Calculated properties

Hf4NbS8Te2 [P3m1] was studied in r²SCAN+rVV10, where its volume of the conventional unit cell (15 atoms) equals 349.9 Å³ and its volume per atom equals 23.33 Å³.
Mg2Si [Pnma] was studied in r2SCAN meta-GGA, where its unit cell volume equals 233.4 Å³ and its number of formula units Z equals 4.
Lu2NiPd [P4/mmm] was studied in r2SCAN meta-GGA, where its unit cell volume equals 74.96 Å³, its number of atoms in the cell equals 4 and its volume per atom equals 18.74 Å³.
Within r²SCAN+rVV10, PdRb2S4V [Fddd] is found to have a cell volume V (64 atoms) of 1674 Å³ and a volume per atom of 26.15 Å³.
Within r2SCAN meta-GGA, Ga2MgRhSc4 [R-3m] is found to have a volume of the unit cell (hexagonal axes) of 455.3 Å³ and a number of formula units Z of 3.
L12 Ga3Sc was studied in DFT (PBE), where its unit-cell volume (4 atoms) equals 70.14 Å³.
Ca4SeTe3 [Cmmm] was studied in WC, where its volume of the unit cell equals 478.4 Å³ and its number of formula units Z equals 2.
As2BaCa3N2Zn2 [Pm] was studied in HSE06 hybrid DFT, where its volume of the unit cell equals 215.1 Å³ and its number of formula units Z equals 1.
Within OFR2, W7Ge [Pm-3] is found to have a volume of the conventional unit cell of 125.5 Å³, a number of atoms in the cell of 8 and a volume per atom of 15.68 Å³.
CsPtSi [P4/nmm] was studied in DFT (PBE), where its cell volume V equals 227.0 Å³ and its number of atoms in the cell equals 6.
Within r²SCAN+rVV10, mercury indium sulfide (HgIn2S4) [Fd-3m] is found to have a unit cell volume of 1293 Å³ and a number of atoms in the cell of 56.
Within PET-OMAD-S (machine-learned potential), Sc2O2Te [P-3m1] is found to have a volume of the conventional unit cell of 77.67 Å³, a number of formula units Z of 1 and a volume per atom of 15.53 Å³.